First-principles data

OFR2 predicts that cubic AlPt₇ (space group No. 225) has a unit cell volume (32 atoms) of 476.7 Å³.

rev-vdW-DF2 gives tetragonal PbSnO₂ (space group No. 129) a volume of the unit cell of 154.4 Å³ and a number of formula units Z of 2.